First-principles data

Within TPSS, Si (P43212) is found to have a volume of the unit cell (12 atoms) of 216.5 Å³.
trigonal bismuth(III) iodide (P-31m, trigonal) was studied in r2SCAN+rVV10, where its unit-cell volume equals 345.5 Å³ and its number of atoms in the cell equals 8.
rhombohedral TiCo (R-3m, rhombohedral) was studied in optB86b-vdW, where its cell volume (hexagonal axes) equals 79.18 Å³ and its number of atoms in the cell equals 6.
Within r2SCAN+rVV10, TaWS3Te (P3m1) is found to have a cell volume V (6 atoms) of 122.5 Å³.
Within optB88-vdW, trigonal ordered Mo₂Se₀.₅S₀.₅ (P-3m1, trigonal) is found to have a volume of the conventional unit cell of 202.8 Å³, a number of atoms in the cell of 12 and a volume per atom of 16.90 Å³.
YSc2InN4 (Pmm2) was studied in DFT (PBE), where its cell volume V equals 101.2 Å³ and its number of formula units Z equals 1.
Ni (Im-3m) was studied in DFT (LDA), where its volume of the conventional unit cell (2 atoms) equals 20.13 Å³ and its volume per atom equals 10.06 Å³.
tetragonal Sn₇MgO₈ (I4mm, tetragonal) was studied in DFT (LDA), where its volume of the conventional unit cell (32 atoms) equals 542.5 Å³ and its volume per atom equals 16.95 Å³.